r2SCAN predicts that La2CF (R-3m) has a F-site V$_{zz}$ of -0.36 ×10²¹ V/m² and a (V$_{xx}$ − V$_{yy}$)/V$_{zz}$ at the F site of 0.00.

r2SCAN predicts that Co3Rh2Ga8 (Cmmm) has an ε″ (interband, 0.5 eV) of 58, an ε″ (interband, 0.75 eV) of 38, an ε″ (interband, 1 eV) of 40, an ε″ (interband, 1.25 eV) of 32, an ε″ (interband, 1.5 eV) of 23 and an ε″ (interband, 2 eV) of 14.